DFT results

* ordered MgIn0.8Ga0.2 (P4/mmm): r²SCAN g(EF) 0.36 per eV per atom
* SrRu2GeP (I4mm): r²SCAN g(EF) 0.42 per eV per atom
* GdPdIn2 (Cmcm): r²SCAN g(EF) 0.42 per eV per atom
* La2Au3Zn4Al (P-4m2): r²SCAN g(EF) 0.60 per eV per atom
* ScAuZn (P-62m): r²SCAN g(EF) 0.78 per eV per atom
* Sc8Ge3SeS4 (R-3m): r²SCAN g(EF) 0.24 per eV per atom
* Ag6F5 (C2/m): r²SCAN g(EF) 0.14 per eV per atom
* Y4ZnTe3 (Cmmm): r2SCAN+rVV10 g(EF) 0.33 per eV per atom
* Mg5RhPd6 (Immm): r²SCAN g(EF) 0.37 per eV per atom
* BaNiCuSi (P63mc): r²SCAN g(EF) 0.48 per eV per atom
* VCo5 (Cmmm): r²SCAN g(EF) 0.76 per eV per atom
* TiPdAgIn (F-43m): r²SCAN g(EF) 0.51 per eV per atom
* HgTl2Pb2 (I4/mmm): r²SCAN g(EF) 0.39 per eV per atom
* Rb2Zn3AcF12 (R-3m): r²SCAN g(EF) 0.45 per eV per atom
* SrRhBi2 (Cmcm): r2SCAN+rVV10 g(EF) 0.39 per eV per atom
* MgCrRh14 (P4/mmm): r²SCAN g(EF) 1.03 per eV per atom